{"formula": "VZn2", "sg": "I4/mmm", "xc": "r²SCAN", "remark": "metallic, and in good metals electrons carry most of the heat", "bulk over shear modulus": 2.05, "longitudinal sound speed [km/s]": 5.03, "transverse sound speed [km/s]": 2.73, "mean sound speed [km/s]": 3.05, "Debye temperature [K]": 378, "minimum lattice thermal conductivity [W/(m K)]": 1.0}
{"formula": "La6Bi2Te3Se", "sg": "C2/m", "xc": "r²SCAN+rVV10", "remark": "metallic, and in good metals electrons carry most of the heat", "bulk over shear modulus": 1.92, "longitudinal sound speed [km/s]": 3.77, "transverse sound speed [km/s]": 2.09, "mean sound speed [km/s]": 2.33, "Debye temperature [K]": 215, "minimum lattice thermal conductivity [W/(m K)]": 0.42}
{"formula": "YAuAl", "sg": "P-62m", "xc": "r²SCAN", "remark": "metallic, and in good metals electrons carry most of the heat", "bulk over shear modulus": 2.18, "longitudinal sound speed [km/s]": 4.43, "transverse sound speed [km/s]": 2.36, "mean sound speed [km/s]": 2.64, "Debye temperature [K]": 286, "minimum lattice thermal conductivity [W/(m K)]": 0.67}
{"formula": "Ti5Bi", "sg": "Cmmm", "xc": "r²SCAN", "remark": "metallic, and in good metals electrons carry most of the heat", "bulk over shear modulus": 2.25, "longitudinal sound speed [km/s]": 4.91, "transverse sound speed [km/s]": 2.59, "mean sound speed [km/s]": 2.90, "Debye temperature [K]": 326, "minimum lattice thermal conductivity [W/(m K)]": 0.80}
{"formula": "Sr3Ni4Ir2", "sg": "C2/m", "xc": "r²SCAN", "remark": "metallic, and in good metals electrons carry most of the heat", "bulk over shear modulus": 2.26, "longitudinal sound speed [km/s]": 3.86, "transverse sound speed [km/s]": 2.04, "mean sound speed [km/s]": 2.28, "Debye temperature [K]": 250, "minimum lattice thermal conductivity [W/(m K)]": 0.60}
{"formula": "Y6RhGa2", "sg": "P-62m", "xc": "r²SCAN", "remark": "metallic, and in good metals electrons carry most of the heat", "bulk over shear modulus": 2.39, "longitudinal sound speed [km/s]": 4.25, "transverse sound speed [km/s]": 2.20, "mean sound speed [km/s]": 2.47, "Debye temperature [K]": 249, "minimum lattice thermal conductivity [W/(m K)]": 0.55}
{"formula": "BaRh12B6", "sg": "R-3m", "xc": "r²SCAN", "remark": "metallic, and in good metals electrons carry most of the heat", "bulk over shear modulus": 2.46, "longitudinal sound speed [km/s]": 5.82, "transverse sound speed [km/s]": 2.99, "mean sound speed [km/s]": 3.34, "Debye temperature [K]": 425, "minimum lattice thermal conductivity [W/(m K)]": 1.2}
{"formula": "KBiO2", "sg": "C2/c", "xc": "r²SCAN", "bulk over shear modulus": 1.69, "longitudinal sound speed [km/s]": 3.10, "transverse sound speed [km/s]": 1.79, "mean sound speed [km/s]": 1.98, "Debye temperature [K]": 221, "minimum lattice thermal conductivity [W/(m K)]": 0.52}
{"formula": "CoNi6Ga", "sg": "P4/mmm", "xc": "r²SCAN", "remark": "metallic, and in good metals electrons carry most of the heat", "bulk over shear modulus": 2.09, "longitudinal sound speed [km/s]": 6.10, "transverse sound speed [km/s]": 3.30, "mean sound speed [km/s]": 3.68, "Debye temperature [K]": 495, "minimum lattice thermal conductivity [W/(m K)]": 1.4}
{"formula": "Pd6PtAu", "sg": "C2/m", "xc": "r²SCAN", "remark": "metallic, and in good metals electrons carry most of the heat", "bulk over shear modulus": 3.51, "longitudinal sound speed [km/s]": 4.32, "transverse sound speed [km/s]": 1.96, "mean sound speed [km/s]": 2.21, "Debye temperature [K]": 265, "minimum lattice thermal conductivity [W/(m K)]": 0.74}
{"formula": "CdCON2H4Cl2", "sg": "P-1", "xc": "r²SCAN+rVV10", "bulk over shear modulus": 2.44, "longitudinal sound speed [km/s]": 3.28, "transverse sound speed [km/s]": 1.69, "mean sound speed [km/s]": 1.89, "Debye temperature [K]": 241, "minimum lattice thermal conductivity [W/(m K)]": 0.68}
{"formula": "Ca4CuGa", "sg": "I422", "xc": "r²SCAN", "remark": "metallic, and in good metals electrons carry most of the heat", "bulk over shear modulus": 2.26, "longitudinal sound speed [km/s]": 4.23, "transverse sound speed [km/s]": 2.23, "mean sound speed [km/s]": 2.50, "Debye temperature [K]": 240, "minimum lattice thermal conductivity [W/(m K)]": 0.50}